compound & symmetry & system & theory & binding energy below the valence band edge [eV] & XPS chemical shift [eV] & initial-state contribution to the core-level shift [eV] & screening correction to the initial-state core-level shift [eV] \\
\hline
Hf$_{3}$O$_{8}$Zr & I$\bar{4}$2m & hafnium 4f core state, reference: hafnium, in space group 194 & DFT (r2SCAN) & 14.15 & -0.05 & -1.93 & 1.88 \\